First-principles data

We ran r2SCAN meta-GGA on the (111) surface of YSc3O6 [Ia-3] (ending in 3 O over 6 O) and found that its out-of-plane displacement of outer oxygen atoms (positive away from the slab centre) is -0.07 Å. When NiRu3Ir12 [P4/mmm] is calculated with r2SCAN meta-GGA (remark: metallic, and in good metals electrons carry most of the heat), the ratio of bulk to shear moduli (K/G) is 1.58, the longitudinal sound velocity is 5.73 km s⁻¹, the shear wave velocity is 3.35 km s⁻¹, the average elastic wave velocity vm is 3.72 km s⁻¹, the TD is 460 K and the κL,min is 1.2 W m-1 K-1. When Ca10(PO4)6Se [P-3] is calculated with r2SCAN meta-GGA, the static dielectric constant is 13.6. When Sr2PBr [I4_1/amd] is calculated with PET-OMAD-S (machine-learned potential), the heat of formation is -1.62 eV/atom. We ran HSE06 hybrid DFT on Si on N's site in C6H4Ag2N8 [Pna21] (site 4a at 0.15 0.28 0.47) and found that its (+1/0) thermodynamic transition level above the valence band edge is 0.88 eV, its (+1/0) thermodynamic transition level below the conduction band edge is 1.97 eV, its (0/-1) thermodynamic transition level above the valence band edge is 2.26 eV and its (0/-1) thermodynamic transition level below the conduction band edge is 0.59 eV. We ran r²SCAN+rVV10 on Ba2MnTeO6 [Fm-3m] (+1.5% biaxial strain in the (001) plane, other dimensions held) (remark: not the ground state) and found that its net magnetization is 0.50 Bohr magnetons per atom. We ran r2SCAN meta-GGA on Mg9In2Ga [P4/mmm] and found that its mean atomic volume is 21.5 Å³/atom. When Mg2NF [I4_1/amd] is calculated with r2SCAN meta-GGA, the band center of the strongest IR absorption is 553 cm⁻¹, the IR intensity of the most intense mode is 730 km/mol, the combined IR intensity of all vibrational modes is 2202 km/mol and the max. polar LO freq. is 699 cm⁻¹. We ran r2SCAN meta-GGA on Zn2P2S7 [C2] and found that its peak center of the strongest Raman line is 409 cm⁻¹, its percent area of the most intense Raman band is 24, its Raman efficiency of the strongest peak is 630 ×10⁻⁹ per cm per sr, its Raman efficiency (total) is 2700 ×10⁻⁹ per cm per sr and its ⟨ε∞⟩ is 5.31. When F-43m YNiSb(110) on Pnma NdScO3(100) is calculated with r²SCAN+rVV10 with HSE06 band edges (remark: 4f levels left out), the valence band offset (YNiSb relative to NdScO3) is 3.66 eV and the conduction band offset (YNiSb relative to NdScO3) is -2.06 eV. When Sc5Ti5Sn6 [Amm2] is calculated with r2SCAN meta-GGA, the DOS at the Fermi level (SOC included) is 0.50 per eV per atom. We ran HSE06 hybrid DFT on Pb2SnO6 [Pnnm] and found that its heat of formation is -1.05 eV/atom.